We ran r²SCAN on Ag2LiO4V (I-4, No. 82) and found that its conventional cell volume (16 atoms) is 210.1 Å³.